Calculated properties

[r2SCAN+rVV10 with HSE06 band edges] Na2AuSb (Cmcm), Cr on Na's site: (+1/0) level relative to the valence band maximum = 0.23 eV, (+1/0) level's depth below the conduction band minimum = 0.44 eV
[r2SCAN+rVV10] amorphous Ge36As30Te34 (at.%) (remark: a learned potential made the glass): density ρ = 5.293 g/cm^3, Young modulus = 31.675 GPa, mean coordination number ⟨r⟩ = 3.033, average distance between bonded atoms = 2.586 Å, formation energy = 0.079 eV/atom
[r2SCAN+rVV10] (02-21) Te surface (R-3, no. 148), Te-terminated, with Te beneath: specific surface energy = 0.29 J m⁻²
[HSE06] Be2Al2CSe3 (P-4m2, no. 115): theoretical minimum direct band gap = 2.55 eV
[r2SCAN+U] Ba2CoPdO6 (C2/m, no. 12) (remark: has imaginary modes; without LO-TO splitting): highest-frequency Γ mode without LO–TO splitting = 665 cm^-1
[r2SCAN + spin-orbit coupling] HBO2 (P21/c, no. 14), hole carriers (remark: The holes are so heavy that they may hop rather than move in bands, which the calculation assumes): absolute Seebeck coefficient S(T = 300 K) at doping level N = 1e+18 cm⁻³ = 776 μV/K, absolute Seebeck coefficient S(T = 300 K) at doping level N = 1e+19 cm⁻³ = 578 μV/K, absolute Seebeck coefficient S(T = 300 K) at doping level N = 1e+20 cm⁻³ = 379 μV/K, absolute Seebeck coefficient S(T = 300 K) at doping level N = 1e+21 cm⁻³ = 181 μV/K
[r²SCAN] L12 ZrRh3 (Pm-3m): theoretical electronic band gap = 0.00 eV
[r²SCAN] Sc2ZrZnC (P4/mmm, no. 123): CIELAB lightness L* = 74, CIELAB red-green coordinate a* = -6, yellowness (b*) = -6, metric chroma C*_ab = 9
[r²SCAN] CoAl3O6 (Pc, no. 7): bulk modulus = 260 GPa
[r2SCAN+rVV10] NaCa2SbCl8 (P2/m, no. 10): m*_DOS (electrons) = 3.6 mₑ, conduction band effective density of states N_c at room temperature = 1.7e+20 per cm³, ΔE to next CB = 0.34 eV, hole eff. mass = 1.6 mₑ, hole density-of-states effective mass = 1.8 mₑ, valence-band effective DOS at room temperature = 6.2e+19 per cm³
[r²SCAN] CaMgMo2N6 (P1, no. 1): m_e* = 0.83 mₑ
[r2SCAN+U] Bi2MgCrO6 (P-1, no. 2) (remark: has imaginary modes; without LO-TO splitting): highest-frequency Γ mode without LO–TO splitting = 662 cm^-1
[HSE06] Mn2GaCrO6 (P1, no. 1): ε_∞ = 5.33, index of refraction = 2.31, birefringence magnitude = 0.201, below-bandgap Fresnel reflectance = 0.157, electronic polarisability = 14.1 Å³ per formula unit
[r²SCAN] ScRu3Ga2 (P-3m1): CIELAB lightness L* = 70, CIELAB red-green coordinate a* = 5, yellowness (b*) = -5, metric chroma C*_ab = 7
[r2SCAN+rVV10] cubic potassium zinc fluoride (100) covered by tetragonal TaNi2(001), lattice match 2: shortest film–substrate distance = 2.03 Å, dipole potential step across the interface = 0.475 eV
[r2SCAN+rVV10] (0 1 -2) C16H20Cl2FeMnN6O2 surface (P-1, no. 2), HN-terminated, with half a layer of H, CH and C3H beneath: filled surface-state level above E_v = 0.14 eV, isotropic surface stress f (tensile positive) = 0.1 N/m
[LDA] Mg2HgZnTe2Se2 (Pmm2, no. 25): Voigt–Reuss–Hill shear modulus = 16.34 GPa, Young's modulus E in the Hill approximation = 44.14 GPa, maximum phonon frequency at Γ (simulation cell) = 284.3 cm^-1, alloy formation enthalpy from the Pmm2 parent compounds Mg2HgZnTe4 and Mg2HgZnSe4 = 17.07 meV per atom, Poisson's ratio (Voigt–Reuss–Hill average) = 0.351, polycrystalline longitudinal elastic wave velocity v_l = 3.620 km/s
[r²SCAN] Ni3Cu3Zn2B (P-62m, no. 189): R(450 nm) = 55 %, R(550 nm) = 63 %, R(633 nm) = 57 %, R(650 nm) = 56 %
[r2SCAN+rVV10] CdZnTe2 (P-4m2), neutral Zn vacancy, Zn-rich: unrelaxed formation energy E_f = 2.83 eV, ΔM_tot = 0.0 μB
[r2SCAN+rVV10 with HSE06 band edges] monolayer GaTe on RuAl(110) (remark: this method failed a lab check: a barrier's change between two contacts, against spectra): electron Schottky barrier = 0.816 eV, hole Schottky barrier = 1.307 eV
[MACE-MPA-0 (machine-learned potential)] Ba3SrMg4 (P4/mmm), neutral Mg vacancy (14-fold site), 32-atom cell, from the pure elements: defect formation enthalpy ΔH_f = 0.51 eV
[r2SCAN+U] Sr2CoInO5 (Cmc21, no. 36): average on-site force constant of Sr = 131 N/m, average on-site force constant of Co = 255 N/m, average on-site force constant of In = 239 N/m, average on-site force constant of O = 149 N/m
[r²SCAN] Er2ReC2 (Pnma, no. 62): average interband dielectric loss factor ε″ over the 800–2500 nm band = 18
[r2SCAN+U+rVV10] KNaFe2Br8 (P-3): total magnetic moment per atom = 0.00 Bohr magnetons per atom